NaCoO2 in Pmmn | vdW-DF-cx (remark: another spin order may be lower) | total spin moment per formula unit: 1.91 μB
rhombohedral intermetallic RuOsIr2 in R-3, rhombohedral | DFT-r2SCAN | magnetic moment per formula unit: 0.00 μB
tetragonal HoSb2O4Cl in P4/mmm, tetragonal | DFT-PBEsol (remark: another spin order may be lower) | magnetic moment: 4.0 μB/formula unit
triclinic MgTaO3 (magnesium tantalum oxide) in P-1, triclinic | DFT-r2SCAN | magnetic moment per formula unit: 0.00 μB
Eu2FeH6 in Fm-3m | DFT-r2SCAN | total spin moment per formula unit: 14.00 μB
NaAuO2 in Pmna | DFT-HSE06 | total magnetic moment per formula unit: 0.00 μ_B
Ca2TiSe4 in C2/m | DFT-r2SCAN | total magnetic moment: 0.00 μB/formula unit
monoclinic TlMn2InBr8 (thallium manganese indium bromide) in C2/m, monoclinic | r2SCAN+U+rVV10 | magnetic moment: 0.00 μB per formula unit
MgNiRh2B in P4/mbm | DFT-r2SCAN | magnetic moment per formula unit: 0.81 μB
tetragonal intermetallic Er2Pd5In in P4/mmm, tetragonal | DFT-r2SCAN (remark: 4f moments left out) | magnetic moment: 0.00 μB per formula unit
VIr3 in Pm-3m | DFT-r2SCAN | magnetic moment: 0.00 μB per formula unit
tetragonal intermetallic RhNiCu in I4mm, tetragonal | SCAN (remark: another spin order may be lower) | total spin moment: 1.58 μB/formula unit
monoclinic NaCrSi2O6 in C2/c, monoclinic | AM05 | net moment per formula unit: 3.0 μB
orthorhombic intermetallic Co2Pt in Pnma, orthorhombic | DFT-r2SCAN | net magnetic moment: 4.27 μB per formula unit
tetragonal intermetallic Zr2Ga in I4/mcm, tetragonal | HSEsol | total spin moment: 0.00 μB/formula unit
orthorhombic NaAuUS3 (sodium gold uranium sulfide) in Cmcm, orthorhombic | DFT-r2SCAN | total magnetic moment per formula unit: 0.00 μB